First-principles data

- SrCu(SeO3)2 (space group C2/c): DFT-r2SCAN avg. on-site spring constant k of Sr 93 N/m, avg. on-site spring constant k of Cu 231 N/m, avg. on-site spring constant k of Se 560 N/m, avg. on-site spring constant k of O 229 N/m
- tetragonal Cd₂SeS (space group P-4m2): r2SCAN+rVV10 avg. on-site spring constant k of Cd 93 N/m, avg. on-site spring constant k of Se 124 N/m, avg. on-site spring constant k of S 122 N/m
- cubic Ba₂PdZrO₆ (space group Fm-3m): DFT-r2SCAN avg. on-site spring constant k of Ba 113 N/m, avg. on-site spring constant k of Pd 541 N/m, avg. on-site spring constant k of Zr 326 N/m, avg. on-site spring constant k of O 175 N/m
- tetragonal AlPS₄ (space group P-42c): r2SCAN+rVV10 avg. on-site spring constant k of Al 218 N/m, avg. on-site spring constant k of P 381 N/m, avg. on-site spring constant k of S 174 N/m